r2SCAN-L gives ordered Mg<sub>1.5</sub>Zn<sub>0.5</sub>PbS<sub>2</sub>Se (space group P1, triclinic) a hole mass (harmonic mean over directions) of 1.212 m_e.
HSE06+D3 predicts that PbH<sub>3</sub>F<sub>2</sub>NOS (space group P-1, triclinic) (at p = 0.5 GPa) (remark: doubtful) has a hole mass (harmonic mean over directions) of 2.501 m_e.
LDA predicts that Ga<sub>2</sub>BN<sub>2</sub>P (space group Imm2, orthorhombic) has a hole mass (harmonic mean over directions) of 0.355 m_e.
OFR2 gives C2H10N2OSe3W (space group P21/c) (on the lattice of C2H10N2OS3W) (remark: doubtful) a hole mass (harmonic mean over directions) of 2.618 m_e.
r²SCAN gives CdMg<sub>3</sub>Zn<sub>2</sub>Te<sub>6</sub> (space group Cm, monoclinic) a hole mass (harmonic mean over directions) of 0.433 m_e and an energy of mixing from CdZn5Te6 and CdMg5Te6 in the Cm structure of 10.35 meV/atom.
r²SCAN predicts that ordered HfSn<sub>0.5</sub>Si<sub>0.5</sub>O<sub>4</sub> (space group Cmm2, orthorhombic) has a hole mass (harmonic mean over directions) of 1.950 m_e.
TM gives Mg2Al2Se5 (space group P-3m1) a hole mass (harmonic mean over directions) of 0.685 m_e.
r²SCAN predicts that ScCa<sub>2</sub>TaO<sub>6</sub> (space group Fm-3m, cubic) (remark: doubtful) has a hole mass (harmonic mean over directions) of 1.283 m_e.
r²SCAN gives CsTaI<sub>6</sub> (space group C2/m, monoclinic) a hole mass (harmonic mean over directions) of 0.712 m_e.
TASK predicts that 1T-PtS<sub>2</sub> (space group P-3m1, trigonal) (+4.5% [11-20]/[0001] shear strain) (remark: doubtful) has a hole mass (harmonic mean over directions) of 0.525 m_e.
mBJ gives Mg<sub>7</sub>S<sub>5</sub>Se<sub>2</sub> (space group R-3m, rhombohedral) (biaxial ε<sub>∥</sub> = -2.4%, (0001) plane) a hole mass (harmonic mean over directions) of 0.568 m_e.
vdW-DF predicts that ordered Cd<sub>0.6</sub>Zn<sub>0.4</sub>Te<sub>0.8</sub>Se<sub>0.2</sub> (space group Cm, monoclinic) (at p = 1.5 GPa) has a hole mass (harmonic mean over directions) of 0.186 m_e.
PBEsol+D3 gives NaCl (space group R3m, rhombohedral) (biaxial ε<sub>∥</sub> = -3%, (11-20) plane) a hole mass (harmonic mean over directions) of 2.034 m_e.
HSE06 gives Na2GeN2 (space group C2/m) (remark: doubtful) a hole mass (harmonic mean over directions) of 1.837 m_e.
r²SCAN predicts that LiAgAl2Se4 (space group I-42m) (remark: doubtful) has a hole mass (harmonic mean over directions) of 1.060 m_e.
r²SCAN gives RbVBr<sub>6</sub> (space group F-43m, cubic) (remark: doubtful) a hole mass (harmonic mean over directions) of 1.266 m_e.